According to DFT (PBE), Pr3CdC (Pm-3m) has a unit cell volume of 128.7 Å³ and a number of atoms in the cell of 5. At the GAM level, trigonal CPb₃ (P3m1, no. 156) shows a conventional cell volume of 356.2 Å³ and a number of atoms in the cell of 12. At the PET-MAD-S 1.6 (machine-learned potential) level, tetragonal Ti₂Ru₃In (P4/mmm, no. 123) shows a unit cell volume (6 atoms) of 91.46 Å³. At the HSE06 hybrid DFT level, tetragonal Au₂ZnSiTe₄ (I-4, no. 82) shows a conventional cell volume (Z = 2) of 467.8 Å³ and a volume per atom of 29.24 Å³. According to r2SCAN+U, Ni2SiO4 (Fd-3m) has a unit-cell volume of 523.0 Å³ and a number of atoms in the cell of 56. According to r2SCAN+D3(BJ)-ATM, LaNaOSe (P4/nmm) has a unit cell volume of 167.9 Å³ and a number of atoms in the cell of 8. At the PET-OMat-S (machine-learned potential) level, hexagonal Ag₇Mg (P-6m2, no. 187) shows a volume of the conventional unit cell of 143.1 Å³, a number of atoms in the cell of 8 and a volume per atom of 17.88 Å³. At the rev-vdW-DF2 level, TiZrTe4 (P2/m) shows a unit cell volume (6 atoms) of 168.8 Å³.